Simulation summary

[mBEEF] SrO (F-43m, #216), on the lattice of BaO: theoretical E_gap = 2.75 eV [measured: unstrained SrO (rock-salt, Fm-3m): band gap 5.9 eV]
[r2SCAN+rVV10 shifted to the HSE06 gap] PbEuI4 (C2/m): theoretical blueshift of the absorption onset from the bandgap = 0.58 eV, absorption threshold for vertical transitions at α = 10 μm⁻¹ = 5.48 eV, α_direct at λ = 589 nm = 0.00 per μm, photovoltaic efficiency limit of a 0.5 μm film from direct optical transitions = 4.4 %